Simulation summary

PTeSe₃ (space group P2₁/c, No. 14) by r2SCAN+rVV10 -> unit cell volume (20 atoms) 585.8 Å³, volume per atom 29.29 Å³
V₃TiO₈ (space group P2/m, No. 10) by r2SCAN meta-GGA -> unit cell volume (12 atoms) 119.6 Å³
LiCa2AgI6 (space group R3) by PET-MAD-S 1.6 (machine-learned potential) -> unit cell volume (hexagonal axes, 30 atoms) 1077 Å³
RhLu (space group Pm-3m, No. 221) by r2SCAN meta-GGA -> cell volume V 37.02 Å³, number of atoms in the cell 2